First-principles data

[r²SCAN] intermetallic HfZr8 [No. 139]: energy above hull = 82 meV/atom, cohesive energy = 5.69 eV/atom, states at Fermi level = 1.44 per eV per atom, unenhanced Sommerfeld coefficient = 30.51 mJ/(mol K²), density = 7.20 g/cm³, formation energy with spin-orbit coupling = 0.070 eV/atom
[r²SCAN, harmonic, at constant volume] zinc titanium nitride ZnTi4N3 [No. 194]: harmonic heat capacity at 298 K by r2SCAN = 153.6 J/(mol K)
[PBEsol+DMFT] cobalt germanide CoGe2 [No. 136], ε_biax = +1% in the (001) plane: electronic heat capacity coefficient γ = 4.083 mJ/(mol K²)
[r²SCAN] copper sulfide Cu2S [No. 96]: vibrational entropy (50 K) = 12.9 J/(mol K), vibrational entropy (100 K) = 38.1 J/(mol K), vibrational entropy (200 K) = 77.7 J/(mol K), vibrational entropy (298 K) = 104.4 J/(mol K), vibrational entropy (600 K) = 154.8 J/(mol K), vibrational entropy (1000 K) = 192.6 J/(mol K); vs measured: Cu2S (α): standard entropy 121 J/(mol K) (298.15 K)
[r²SCAN] intermetallic Cr2FeNi [No. 47]: energy above hull = 178 meV/atom, cohesive energy = 3.95 eV/atom, states at Fermi level = 0.59 per eV per atom, unenhanced Sommerfeld coefficient = 5.56 mJ/(mol K²), density = 7.31 g/cm³
[r²SCAN+U] MgCr3Am4O12 [P-1]: energy above hull = 25 meV/atom, states at Fermi level = 0.30 per eV per atom, unenhanced Sommerfeld coefficient = 14.2 mJ/(mol K²), density = 9.77 g/cm³, formation energy with spin-orbit coupling = -2.971 eV/atom
[r²SCAN] CaCu6Ga6 [Immm]: energy above hull = 0.0 meV/atom, cohesive energy = 3.51 eV/atom, states at Fermi level = 0.29 per eV per atom, unenhanced Sommerfeld coefficient = 9.0 mJ/(mol K²), density = 7.46 g/cm³
[r²SCAN] Hf4SiC2 [No. 63]: energy above hull = 66 meV/atom, cohesive energy = 7.37 eV/atom, states at Fermi level = 0.33 per eV per atom, unenhanced Sommerfeld coefficient = 5.46 mJ/(mol K²), density = 11.79 g/cm³, formation energy with spin-orbit coupling = -0.898 eV/atom
[PBEsol+DMFT] Ir3Rh, (111) film, about 9 Å thick: electronic heat capacity coefficient γ = 11.868 mJ/(mol K²)
[r²SCAN] intermetallic Y6RhAl2 [No. 189]: energy above hull = 46 meV/atom, cohesive energy = 4.57 eV/atom, states at Fermi level = 0.95 per eV per atom, unenhanced Sommerfeld coefficient = 20.25 mJ/(mol K²), density = 4.74 g/cm³
[r²SCAN+rVV10] potassium bismuth selenide KBiSe2 [No. 166]: isochoric heat capacity (50 K) = 50.0 J/(mol K), isochoric heat capacity (100 K) = 81.2 J/(mol K), isochoric heat capacity (200 K) = 94.4 J/(mol K), isochoric heat capacity (298 K) = 97.2 J/(mol K), isochoric heat capacity (600 K) = 99.2 J/(mol K), isochoric heat capacity (1000 K) = 99.6 J/(mol K)
[first-order quasi-harmonic phonons in HSE06 (with r²SCAN's k-mesh correction)] lanthanum aluminum oxide La3AlO6 [No. 36]: Reuss bulk modulus at 300 K by HSE06 = 113.1 GPa, mean linear thermal expansion from 300 to 1000 K by HSE06 = 10.9 10⁻⁶/K, mean linear thermal expansion at 300 K by HSE06 = 9.9 10⁻⁶/K, mean Grüneisen parameter at 300 K by HSE06 = 1.63, heat capacity at constant pressure at 300 K by HSE06 = 203 J/(mol K), thermal pressure coefficient at 300 K by HSE06 = 3.48 MPa/K
[r²SCAN] intermetallic La2AuGa3 [No. 25]: energy above hull = 51 meV/atom, cohesive energy = 4.11 eV/atom, states at Fermi level = 0.65 per eV per atom, unenhanced Sommerfeld coefficient = 9.18 mJ/(mol K²), density = 7.81 g/cm³, formation energy with spin-orbit coupling = -0.827 eV/atom
[r²SCAN] lanthanum gallium germanide La3Ga4Ge4 [No. 10]: energy above hull = 11 meV/atom, cohesive energy = 4.21 eV/atom, states at Fermi level = 0.14 per eV per atom, unenhanced Sommerfeld coefficient = 3.7 mJ/(mol K²), density = 6.34 g/cm³
[r²SCAN] Mg2PtSn [Cmc21]: energy above hull = 0.0 meV/atom, cohesive energy = 3.71 eV/atom, states at Fermi level = 0.30 per eV per atom, unenhanced Sommerfeld coefficient = 2.88 mJ/(mol K²), density = 7.52 g/cm³, formation energy with spin-orbit coupling = -0.602 eV/atom
[r²SCAN+U] Ba3TiNb2O9 [P-3m1]: energy above hull = 0.0 meV/atom, states at Fermi level = 0.22 per eV per atom, unenhanced Sommerfeld coefficient = 7.8 mJ/(mol K²), density = 6.49 g/cm³